First-principles data

HfTa$_{3}$Nb$_{4}$ in No. 141; r2SCAN; D$_{calc}$ 12.29 g/cm³; ⟨d$_{NN}$⟩ 2.857 Å; lattice parameter along the a axis 6.674 Å; c 13.27 Å
TaNiTe$_{5}$ in No. 63; r2SCAN+rVV10; ε″ (interband, 3 eV) 12; ε″ (interband, 5 eV) 8.4
CoSb3 in Im-3; vdW-DF-cx; bulk modulus B 94 GPa [experiment: bulk modulus 84 GPa (skutterudite)]
MgFeAlO$_{4}$ in No. 91; r2SCAN+U; ⟨q$_{Bader}$⟩(Mg) 1.75 e; ⟨q$_{Bader}$⟩(Fe) 1.92 e; ⟨q$_{Bader}$⟩(Al) 2.59 e; ⟨q$_{Bader}$⟩(O) -1.56 e
La$_{4}$Co$_{3}$RhGe$_{4}$ in No. 111, double counting: fixed, kelvin: 600; PBEsol+DMFT at 600 K with a fixed double counting; magnetic-ion share of the DMFT DOS at the gap edge where that share is smaller (0 if gapless or if a wide band sets the gap) 0.00 %
Mn$_{3}$CrSn$_{2}$(PO$_{4}$)$_{6}$ in No. 1; r2SCAN+U shifted to the HSE06 gap; zero-frequency electronic refractive index 1.89; high-frequency dielectric constant 3.58; real part of the complex refractive index at 589 nm 1.28; long-wavelength birefringence 0.221; 589 nm birefringence 0.912; direct optical absorption onset E$_{onset}$ at 1 μm⁻¹ 1.67 eV
beta-NaFeO2-type lithium indium disulfide, n-type carriers; HSE06 with spin–orbit coupling; thermoelectric power at 900 K and a carrier density of 1e+18 cm⁻³ -499 μV K⁻¹; thermoelectric power at 900 K and a carrier density of 1e+19 cm⁻³ -303 μV K⁻¹; thermoelectric power at 900 K and a carrier density of 1e+20 cm⁻³ -131 μV K⁻¹
TiFe2 in I4/mmm; PBEsol+DMFT at 600 K with a fixed double counting; magnetic-ion share of the DMFT DOS at the gap edge where that share is smaller (0 if gapless or if a wide band sets the gap) 0.00 %
ZrSiO4 in I41/amd, P on Si's site; PBE0; metastable charge-state transition level (1+/0) referenced to the VBM 6.35 eV; metastable charge-state transition level (0/1-) referenced to the VBM 5.65 eV
UHTeBr in R3m; r2SCAN+rVV10; μ_U 1.79 μ_B; μ_Te -0.18 μ_B; μ_Br -0.04 μ_B
cadmium selenate (CdSeO$_{4}$) in No. 63; r2SCAN+rVV10; bulk modulus B 55 GPa
BaAu$_{2}$F$_{12}$ in No. 115; r2SCAN+rVV10; formation energy relative to the convex hull 20 meV atom⁻¹; crystal binding energy relative to isolated atoms 3.09 eV atom⁻¹; D$_{calc}$ 5.00 g/cm³; formation enthalpy with spin-orbit coupling -1.756 eV atom⁻¹